Computed values

With the Wannier-Mott model (on r2SCAN's masses and permittivity), we obtain for lead bromofluoride (No. 129) an effective Bohr radius of the Mott-Wannier exciton of 9.6 angstrom and an E_b (Wannier-Mott) of 0.151 eV.